DFT results

Task: estimate the r2SCAN meta-GGA result for Ag$_{5}$MgSbO$_{6}$ in P-31c, No. 163.
Answer: max. polar LO freq. 637 cm-1

Task: estimate the r2SCAN meta-GGA result for SrRhCu$_{2}$ in R-3m, No. 166.
Answer: DOS at E$_{F}$ 0.50 per eV per atom